DFT results

Sn4Al [P2/c] by r²SCAN -> nearest neighbours (Al–Sn) 2.87 Å
VSrO2H [P4/mmm] by HSE -> formation energy -2.31 eV per atom
Rh2NiCaC [P4/mmm] by r²SCAN -> shear modulus 76.1 GPa, Young's modulus 200 GPa, Poisson ratio 0.31, density 7.86 g/cm³, hydrostatic bulk modulus 179 GPa, universal anisotropy index 0.14
C10H8N6 [P21/c] by r2SCAN+rVV10 -> computed band gap 3.11 eV
CoMgLa2Ca [P4/mmm] by r²SCAN -> formation energy 0.00 eV per atom
BaCO3(01-12) [R3m] by r2SCAN+rVV10 (remark: may be polar) -> surface energy 0.71 J/m²
COTe [R3m], at 2 GPa by PBEsol+D3 -> computed band gap 1.97 eV
cubic yttrium phosphide (100)/cubic SrHg(100) by r2SCAN+rVV10 -> work of separation 1.21 J/m², shortest distance across 3.01 Å, contact potential 1.03 eV
Cu4CaO5(101) [Pmmn] by r2SCAN+U+rVV10 (remark: may be polar) -> surface energy 1.13 J/m²
Ba5Ca2 [I4/mmm] by r²SCAN -> log moment slope with log volume 1.63, hydrostatic bulk modulus 9.2 GPa
Sn2PdAgF11 [C2/m] by r²SCAN -> energy above hull 23 meV/atom, cohesive energy 3.77 eV/atom, density 4.88 g/cm³, formation energy with spin-orbit coupling -2.219 eV/atom
AgAlTeSe [Cc], holes by HSE06 + SOC -> highest power factor over relaxation time (with a coefficient of at least 100 microvolt per K, 300 K) 6.9 ×10¹⁰ W/(m K² s)
Lu [R-3m] by r²SCAN -> nearest neighbours (Lu–Lu) 3.43 Å
PdTe2Se2 [C2/m] by HSE -> computed band gap with spin-orbit coupling 0.00 eV
FeRh5 [Cmmm] by r²SCAN -> largest spin moment within a sphere 3.32 μB
In5Ti2 [P4/mbm] by r²SCAN -> absorption of a small sphere in water (400 to 700 nm) 12 μm²/μm³, absorption of a small sphere in water (700 to 1350 nm) 4.2 μm²/μm³
HfRhZnAl [F-43m] by r²SCAN -> shear modulus 39.0 GPa, Young's modulus 108 GPa, Poisson ratio 0.39, density 9.97 g/cm³, hydrostatic bulk modulus 162 GPa, universal anisotropy index 4.0
MoNb2B2 [P4/mbm] by r²SCAN -> resistivity times mean free path along worst axis 25.1 ×10⁻¹⁶ Ω m²
AgPdZrMg [F-43m] by r²SCAN -> elastic constant C44 41.81 GPa, Poisson's ratio (Hill average) 0.370, longitudinal speed of sound in a polycrystal 4.593 km/s, transverse speed of sound in a polycrystal 2.084 km/s, elastic Debye temperature 266.4 K
Ta4Se3S5 [P3m1] by rVV10 -> volume 21.1 Å³ per atom
NaBaSbS3 [P21/c] by r2SCAN+rVV10 shifted to the HSE06 gap -> refractive index at 589 nm (at 9° from c) 2.38, refractive index at 589 nm (along b) 2.55, refractive index at 589 nm (nearly perpendicular to the bc plane) 2.62
kesterite-type ZnCu2GeS4 by r2SCAN with HSE06 band edges -> p type limit above valence band 0.22 eV, n type limit below conduction band 0.90 eV
Zn3PbTe4 [R3m] by GGA-PBEsol -> mean electron effective mass 0.46 electron masses
VSb3S8 [R-3m], on the lattice of VSb3Se8 by PBEsol+DMFT -> largest lasting moment of a d shell in the paramagnet 1.481 μB, largest instantaneous moment of a d shell 2.237 μB
BaPdAl [P4/nmm] by r2SCAN+rVV10 (remark: metallic, and in good metals electrons carry most of the heat) -> bulk over shear modulus 1.68, longitudinal sound speed 2.47 km/s, transverse sound speed 1.42 km/s, mean sound speed 1.58 km/s, Debye temperature 156 K, minimum lattice thermal conductivity 0.33 W/(m K)
ZrSrP2(0001) [R-3m], a half layer of Sr termination above P by r²SCAN -> work function 1.72 eV
GaCu2BS4 [Ama2] by r²SCAN -> density 4.264 g/cm³, mean distance to the nearest neighbour 2.062 Å, lattice constant a 7.261 Å, lattice constant b 7.290 Å, lattice constant c 9.884 Å, mean distance from S to its nearest neighbour 1.966 Å
SnPO4F [Pnma] by r2SCAN shifted to the HSE06 gap -> refractive index at 589 nm (along a) 1.60, refractive index at 589 nm (along b) 1.66, refractive index at 589 nm (along c) 1.64
Ga2Au2Ba5 [Cmce] by r²SCAN -> electrons per atom (filled shells, Ga 4p) 2.9, band centre from the Fermi level (filled shells, Ga 4p) -1.15 eV
TiCrZnS4 [Imma], at 300 K by r²SCAN -> median free path (heat carriers) 160 nm, median speed (heat carriers) 3.2 km/s, median lifetime (heat carriers) 45 ps
AgCd2AlTe4 [I-42m], at 1.5 GPa by HSE -> computed smallest direct gap 1.882 eV
Cu2HgSiTe2Se2 [Fmm2] by r2SCAN+rVV10 -> lattice thermal conductivity in its best direction at 300 K by the Boltzmann equation in r2SCAN 1.05 W/(m K)